Simulation summary

Compound & Space group & Functional & Unit cell volume (16 atoms) [Å³] \\
\hline
CoCuAl2 & Fm-3m & DFT-HSE06 & 193.0 \\